At the r²SCAN level, La6MgGa2 [Immm] shows an occupation n_5d per La atom of 2.2, an occupied La 5d band center relative to the Fermi level of -0.99 eV, an occupation n_4f per La atom of 0.1, an occupied La 4f band center relative to the Fermi level of -0.64 eV, an occupation n_4s per Ga atom of 1.2 and an occupied Ga 4s band center relative to the Fermi level of -5.76 eV.
According to r²SCAN, YScMg2Pd4 [R-3m] has an occupation n_4d per Y atom of 2.1, an occupied Y 4d band center relative to the Fermi level of -2.68 eV, an occupation n_3d per Sc atom of 1.8, an occupied Sc 3d band center relative to the Fermi level of -2.55 eV, an occupation n_4d per Pd atom of 9.4 and an occupied Pd 4d band center relative to the Fermi level of -3.36 eV.
At the r²SCAN level, Tl2RhF5 [C2/c] shows an occupation n_6s per Tl atom of 1.8, a mean energy of the filled thallium 6s states measured from the valence band edge of -3.20 eV, an occupation n_6p per Tl atom of 0.5, a mean energy of the filled thallium 6p states measured from the valence band edge of -4.22 eV, an occupation n_4d per Rh atom of 7.1 and a mean energy of the filled rhodium 4d states measured from the valence band edge of -2.06 eV.
According to r²SCAN, NaCuPS4 [I4/mcm] has an occupation n_3d per Cu atom of 9.5, a mean energy of the filled copper 3d states measured from the valence band edge of -2.90 eV, an occupation n_3p per P atom of 2.8, an occupation n_3p per S atom of 4.7 and a mean energy of the filled sulfur 3p states measured from the valence band edge of -3.38 eV.
At the r2SCAN+rVV10 level, IrSe2F [P3m1] shows an occupation n_5d per Ir atom of 7.7, a mean energy of the filled iridium 5d states measured from the valence band edge of -2.71 eV, an occupation n_4p per Se atom of 3.8, a mean energy of the filled selenium 4p states measured from the valence band edge of -3.65 eV, an occupation n_2p per F atom of 5.4 and a mean energy of the filled fluorine 2p states measured from the valence band edge of -5.24 eV.
At the r2SCAN+rVV10 level, Tl3Ba2USe6 [C2/m] shows an occupation n_5f per U atom of 2.8, a mean energy of the filled uranium 5f states measured from the valence band edge of -0.55 eV, an occupation n_4p per Se atom of 4.7 and a mean energy of the filled selenium 4p states measured from the valence band edge of -1.53 eV.
According to r²SCAN, Sc2MgPd4Ga [P4/mmm] has an occupation n_3d per Sc atom of 1.8, an occupied Sc 3d band center relative to the Fermi level of -2.67 eV, an occupation n_4d per Pd atom of 9.3, an occupied Pd 4d band center relative to the Fermi level of -3.53 eV, an occupation n_4s per Ga atom of 1.2 and an occupied Ga 4s band center relative to the Fermi level of -6.81 eV.
At the r2SCAN+rVV10 level, CdSiSb2 [I-42d] shows an occupation n_4d per Cd atom of 10, a mean energy of the filled cadmium 4d states measured from the valence band edge of -8.91 eV, an occupation n_3p per Si atom of 2.6, an occupation n_5s per Sb atom of 1.7, a mean energy of the filled antimony 5s states measured from the valence band edge of -9.52 eV and an occupation n_5p per Sb atom of 3.8.
At the r2SCAN+rVV10 level, CaRhBi2 [Cmcm] shows an occupation n_4d per Rh atom of 8.6, an occupied Rh 4d band center relative to the Fermi level of -2.39 eV, an occupation n_6s per Bi atom of 1.8, an occupied Bi 6s band center relative to the Fermi level of -11.44 eV, an occupation n_6p per Bi atom of 3.6 and an occupied Bi 6p band center relative to the Fermi level of -3.39 eV.
According to r2SCAN+rVV10, KLaTiS4 [P21/m] has an occupation n_3p per S atom of 4.7 and a mean energy of the filled sulfur 3p states measured from the valence band edge of -1.63 eV.
At the r²SCAN level, Dy3Pt2Ga9 [Immm] shows an occupation n_5d per Dy atom of 2.2, an occupied Dy 5d band center relative to the Fermi level of -2.70 eV, an occupation n_5d per Pt atom of 8.9, an occupied Pt 5d band center relative to the Fermi level of -3.95 eV, an occupation n_4s per Ga atom of 1.0 and an occupied Ga 4s band center relative to the Fermi level of -7.09 eV.
According to r2SCAN+rVV10, SrLa3Se4 [Cmmm] has an occupation n_5d per La atom of 2.1, an occupation n_4f per La atom of 0.2, an occupied La 4f band center relative to the Fermi level of -2.48 eV, an occupation n_4p per Se atom of 4.7 and an occupied Se 4p band center relative to the Fermi level of -4.38 eV.
At the r²SCAN level, Cr2Rh3 [I4/mmm] shows an occupation n_3d per Cr atom of 4.9, an occupied Cr 3d band center relative to the Fermi level of -1.97 eV, an occupation n_4d per Rh atom of 8.2 and an occupied Rh 4d band center relative to the Fermi level of -2.82 eV.
According to r²SCAN, Sc3Ru2Ga [P4/mmm] has an occupation n_4p per Ga atom of 2.4 and an occupied Ga 4p band center relative to the Fermi level of -2.23 eV.
At the r2SCAN+rVV10 level, C2H2Cs2N10 [P212121] shows an occupation n_1s per H atom of 0.5 and a mean energy of the filled hydrogen 1s states measured from the valence band edge of -7.67 eV.
At the r²SCAN level, Sn5As4Se [C2/m] shows an occupation n_5s per Sn atom of 1.6, an occupied Sn 5s band center relative to the Fermi level of -6.70 eV, an occupation n_5p per Sn atom of 2.0, an occupation n_4s per As atom of 1.7, an occupied As 4s band center relative to the Fermi level of -10.91 eV and an occupation n_4p per As atom of 3.6.
According to r2SCAN+rVV10, Ba2AuZrTe5 [Cmc21] has an occupation n_5s per Te atom of 1.8, an occupied Te 5s band center relative to the Fermi level of -10.64 eV, an occupation n_5p per Te atom of 4.8 and an occupied Te 5p band center relative to the Fermi level of -2.10 eV.
At the r²SCAN level, Ba2Sr6Ni [Fm-3m] shows an occupation n_5p per Ba atom of 6.0, an occupied Ba 5p band center relative to the Fermi level of -14.73 eV, an occupation n_3d per Ni atom of 9.2 and an occupied Ni 3d band center relative to the Fermi level of -1.42 eV.
According to r²SCAN, Rb4SrF6 [R-3c] has an occupation n_4p per Rb atom of 6.0, a mean energy of the filled rubidium 4p states measured from the valence band edge of -7.26 eV, an occupation n_2p per F atom of 5.8 and a mean energy of the filled fluorine 2p states measured from the valence band edge of -0.40 eV.
According to r²SCAN, Pt2HfGe [Cmcm] has an occupation n_4p per Ge atom of 3.1 and an occupied Ge 4p band center relative to the Fermi level of -4.88 eV.
At the r2SCAN+rVV10 level, Mg2RhBi2 [I41/amd] shows an occupation n_4d per Rh atom of 8.8, an occupied Rh 4d band center relative to the Fermi level of -2.42 eV, an occupation n_6s per Bi atom of 1.9, an occupied Bi 6s band center relative to the Fermi level of -11.26 eV, an occupation n_6p per Bi atom of 3.8 and an occupied Bi 6p band center relative to the Fermi level of -3.14 eV.
At the r²SCAN level, ScNi3Zn2 [P6/mmm] shows an occupation n_3d per Sc atom of 1.9, an occupied Sc 3d band center relative to the Fermi level of -2.24 eV, an occupation n_3d per Ni atom of 9.0, an occupied Ni 3d band center relative to the Fermi level of -1.83 eV, an occupation n_3d per Zn atom of 9.9 and an occupied Zn 3d band center relative to the Fermi level of -7.52 eV.
According to r2SCAN+rVV10, C13H9NO2 [P21] has an occupation n_2p per N atom of 4.1 and a mean energy of the filled nitrogen 2p states measured from the valence band edge of -5.63 eV.
At the r²SCAN level, Sc4Ni2ZnGa [R-3m] shows an occupation n_4s per Ga atom of 1.3, an occupied Ga 4s band center relative to the Fermi level of -6.79 eV, an occupation n_4p per Ga atom of 2.9 and an occupied Ga 4p band center relative to the Fermi level of -2.40 eV.
According to r²SCAN, Ca3Pd4Bi2As2 [P-3m1] has an occupation n_4d per Pd atom of 9.5, an occupied Pd 4d band center relative to the Fermi level of -2.94 eV, an occupation n_6s per Bi atom of 1.8, an occupied Bi 6s band center relative to the Fermi level of -11.27 eV, an occupation n_6p per Bi atom of 3.3 and an occupied Bi 6p band center relative to the Fermi level of -3.25 eV.
At the r²SCAN level, Ca2ZrNi9 [R-3m] shows an occupation n_4d per Zr atom of 3.0, an occupied Zr 4d band center relative to the Fermi level of -2.75 eV, an occupation n_3d per Ni atom of 8.9 and an occupied Ni 3d band center relative to the Fermi level of -2.00 eV.
At the r2SCAN+rVV10 level, La3AgO [Cmcm] shows an occupation n_5d per La atom of 2.1, an occupied La 5d band center relative to the Fermi level of -1.54 eV, an occupation n_4f per La atom of 0.1, an occupied La 4f band center relative to the Fermi level of -2.04 eV, an occupation n_4d per Ag atom of 9.7 and an occupied Ag 4d band center relative to the Fermi level of -5.11 eV.
According to r2SCAN+rVV10, Na3Nd2SbSe6 [C2/m] has an occupation n_5d per Nd atom of 1.8, an occupation n_5s per Sb atom of 1.9, a mean energy of the filled antimony 5s states measured from the valence band edge of -7.77 eV, an occupation n_5p per Sb atom of 2.3, an occupation n_4p per Se atom of 4.8 and a mean energy of the filled selenium 4p states measured from the valence band edge of -1.84 eV.
At the r2SCAN+rVV10 level, FeC6N2H4Br2 [Pmc21] shows an occupation n_3d per Fe atom of 6.2, a mean energy of the filled iron 3d states measured from the valence band edge of -3.32 eV, an occupation n_2p per C atom of 2.4, a mean energy of the filled carbon 2p states measured from the valence band edge of -6.46 eV, an occupation n_2p per N atom of 3.4 and a mean energy of the filled nitrogen 2p states measured from the valence band edge of -6.00 eV.
According to r²SCAN, Ti2S [Pnma] has an occupation n_3d per Ti atom of 3.1, an occupied Ti 3d band center relative to the Fermi level of -1.85 eV, an occupation n_3p per S atom of 4.5 and an occupied S 3p band center relative to the Fermi level of -6.15 eV.
At the r²SCAN level, Zr2IrAl8 [P4/mmm] shows an occupation n_4d per Zr atom of 3.5, an occupied Zr 4d band center relative to the Fermi level of -2.71 eV, an occupation n_5d per Ir atom of 8.3, an occupied Ir 5d band center relative to the Fermi level of -4.07 eV, an occupation n_3p per Al atom of 2.1 and an occupied Al 3p band center relative to the Fermi level of -4.03 eV.
At the r²SCAN level, Y5Co2Pd [I4/mcm] shows an occupation n_4d per Y atom of 2.1, an occupied Y 4d band center relative to the Fermi level of -1.72 eV, an occupation n_3d per Co atom of 7.9, an occupied Co 3d band center relative to the Fermi level of -1.92 eV, an occupation n_4d per Pd atom of 9.3 and an occupied Pd 4d band center relative to the Fermi level of -3.40 eV.